Calculations on ZnBeO2 (I-42d) with DFT-HSE06 yield a calculated band gap of 4.61 eV.
With DFT-r2SCAN, we obtain for the francium iridium chloride FrIrCl₆ (R-3m) a mean spins with what they induce (Ir) of 1.99 μB.
Calculations on Ga₃GeCN₃ (Pm) (under an applied pressure of 3 GPa) with r2SCAN+D3(BJ)-ATM yield a static dielectric constant of 10.0.
Calculations on the sodium strontium ruthenium oxide NaSr₂RuO₆ (P2₁/c) with DFT-HSE06 yield a calculated least direct gap of 1.18 eV.
With r2SCAN with spin–orbit coupling, we obtain for holes in RbCd4As3 (R-3m) (remark: The undoped crystal's own electrons and holes change the coefficient by 10 μV/K or more up to 10¹⁹ per cm³ at 300 K, up to 10²⁰ at 600 K and up to 10²⁰ at 900 K, and the second set's often at heavier doping and lower temperature too. Those values, of which some even have their sign reversed, hang on the gap, and on giving electrons and holes the same relaxation time. r2SCAN usually makes a gap too narrow) a Seebeck coefficient at 300 K (doping 1e+18 per cm³) of -85 μV/K, a Seebeck coefficient at 300 K (doping 1e+20 per cm³) of 88 μV/K and a Seebeck coefficient at 300 K (doping 1e+21 per cm³) of 29 μV/K.
Calculations on the Zr-Ta-Ga compound ZrTa₃Ga₂ (Fmm2) with DFT-r2SCAN yield a volume of 17.5 Å³/atom.
Calculations on the (001) facet of BaSiF₆ (Fm-3m) (12.8 Å slab) with optB88-vdW yield a calculated smallest direct gap of 6.250 eV.
With DFT-r2SCAN, we obtain for HBO₂ (Cc) a hydrostatic piezoelectric coefficient of 13.0 pC/N, a largest piezoelectric shear coefficient of 19.7 pC/N, a largest coupling of a shear thickness vibration of 24.6 % and a sensing figure of a clamped film of 19.5 GV/m.